{"formula": "Cr2TaO6", "sg": "No. 136", "xc": "r2SCAN", "net moment per formula unit [μB]": 5.00}
{"formula": "TiW3Co8", "sg": "No. 156", "xc": "PBEsol", "remark": "another spin order may be lower", "net moment per formula unit [μB]": 0.53}
{"formula": "Cs2LiVI6", "sg": "No. 164", "xc": "HSE06", "remark": "other calculations of this phase find no net moment", "net moment per formula unit [μB]": 2.0}
{"formula": "TiNb4", "sg": "No. 139", "xc": "PBE", "net moment per formula unit [μB]": 0.00}
{"formula": "CrAu4", "sg": "No. 87", "xc": "PBE", "remark": "other calculations of this phase find no net moment", "net moment per formula unit [μB]": 3.84}
{"formula": "V6Ni7Si16", "sg": "No. 225", "xc": "PBE", "net moment per formula unit [μB]": 0.00}
{"formula": "LiZnTi4O8", "sg": "No. 216", "xc": "r2SCAN", "remark": "the magnetic order is undecided", "net moment per formula unit [μB]": 2.37}
{"formula": "HfTeS", "sg": "No. 12", "xc": "PBEsol", "net moment per formula unit [μB]": 0.00}